Computed values

Na₃SbSe₃ [P2₁3] | r2SCAN+rVV10 | total spin moment per formula unit: 0.00 μB